Computed values

Compound; Symmetry; Theory; Result
In0.625Al0.25Ga0.125As/In0.1875Al0.75Ga0.0625As0.8125Sb0.1875, coherently strained to (001)-oriented InP; -; HSE06 + spin-orbit coupling; "ΔE_c (second layer relative to the first layer) 0.678 eV; ΔE_v (first layer relative to the second layer) 0.0632 eV; calculated bandgap of the first layer 0.924 eV; calculated bandgap of the second layer 1.67 eV"
InTaF6; R-3m; DFT-r2SCAN; "energy above the convex hull 6 meV/atom; cohesive energy 5.08 eV/atom; density 5.03 g cm⁻³; spin-orbit-corrected formation energy per atom -3.122 eV/atom"